PET-OMAD-S (machine-learned potential) gives hexagonal Cd₃S₂Te in No. 186 a mean lattice thermal conductivity at 300 K of 3.145 W/(m K), a lattice thermal conductivity across the c axis at 300 K of 3.406 W/(m K), a lattice thermal conductivity along the c axis at 300 K of 2.623 W/(m K) and a mean lattice thermal conductivity at 300 K with a single isotope of each element of 3.200 W/(m K).